First-principles data

formula, space group, case, method, result
AgSb₂As, "P4mm, No. 99", -, r²SCAN, energy above hull 129 meV/atom; cohesive energy 2.58 eV/atom; states at Fermi level 0.35 per eV per atom; unenhanced Sommerfeld coefficient 3.36 mJ/(mol K²); density 7.28 g/cm³; formation energy with spin-orbit coupling 0.127 eV/atom
B2 VRu, "Pm3̄m, No. 221", -, r²SCAN, specific heat at 300 K 0.322 J/(g K); electrons part of heat capacity 1.4 J/(mol K)
TaV4Ni, Cmmm, -, PBEsol+DMFT, electronic heat capacity coefficient γ 19.464 mJ/(mol K²)
Mo₃Cr, "Cmmm, No. 65", -, r²SCAN, energy above hull 82 meV/atom; cohesive energy 5.01 eV/atom; states at Fermi level 0.33 per eV per atom; unenhanced Sommerfeld coefficient 3.16 mJ/(mol K²); density 9.39 g/cm³
Co₃NiCu₈, "P3̄m1, No. 164", -, PBEsol+DMFT, electronic heat capacity coefficient γ 132.8 mJ/(mol K²)
NaLiBa₂Nb₄O₁₂, "I4/mmm, No. 139", at 9 GPa, PBEsol+DMFT, electronic heat capacity coefficient γ 11.70 mJ/(mol K²)
PdCuAsO, "P4/nmm, No. 129", -, PBEsol+DMFT, electronic heat capacity coefficient γ 10.872 mJ/(mol K²)
LaPtNiAl, "R3m, No. 160", -, PBEsol+DMFT, electronic heat capacity coefficient γ 5.776 mJ/(mol K²)
CdAlBiTe, "R3m, No. 160", -, r²SCAN, entropy at 298.15 K 169.64 J/(mol K)
TiVCrFe, P4mm, -, r²SCAN, energy above hull 56 meV/atom; cohesive energy 4.44 eV/atom; states at Fermi level 0.68 per eV per atom; unenhanced Sommerfeld coefficient 6.40 mJ/(mol K²); density 6.47 g/cm³
RuO₃, "P6₃22, No. 182", -, r²SCAN, energy above hull 79 meV/atom; cohesive energy 4.53 eV/atom; states at Fermi level 0.33 per eV per atom; unenhanced Sommerfeld coefficient 3.12 mJ/(mol K²); density 5.91 g/cm³
LaCoGa₂Bi, "P4/mmm, No. 123", -, PBEsol+DMFT, electronic heat capacity coefficient γ 11.990 mJ/(mol K²)
modified pyrochlore RbFe₂F₆, -, -, r²SCAN+U, vibrational entropy (50 K) 30.6 J/(mol K); vibrational entropy (100 K) 85.5 J/(mol K); vibrational entropy (200 K) 181.8 J/(mol K); vibrational entropy (298 K) 254.7 J/(mol K); vibrational entropy (600 K) 399.6 J/(mol K); vibrational entropy (1000 K) 511.2 J/(mol K)
Ag₃AuF₁₂, "P1̄, No. 2", -, r²SCAN, energy above hull 0.0 meV/atom; cohesive energy 2.60 eV/atom; states at Fermi level 0.07 per eV per atom; unenhanced Sommerfeld coefficient 2.7 mJ/(mol K²); density 5.39 g/cm³; formation energy with spin-orbit coupling -1.212 eV/atom
Ba₆RhAu₂, "Pnnm, No. 58", -, r²SCAN, energy above hull 0.0 meV/atom; cohesive energy 3.20 eV/atom; states at Fermi level 0.56 per eV per atom; unenhanced Sommerfeld coefficient 11.97 mJ/(mol K²); density 5.21 g/cm³; formation energy with spin-orbit coupling -0.472 eV/atom
Zr₃Co₂In₇, "Cmmm, No. 65", -, r²SCAN, energy above hull 122 meV/atom; cohesive energy 3.81 eV/atom; states at Fermi level 0.48 per eV per atom; unenhanced Sommerfeld coefficient 13.4 mJ/(mol K²); density 7.92 g/cm³